## HgP2 (mercury phosphide) (space group Pna21)
DFT (PBEsol) results
bulk elastic modulus: 66 GPa

## TiPt5 (space group Cmmm)
SevenNet-l3i5 (machine-learned potential) results
bulk elastic modulus: 230 GPa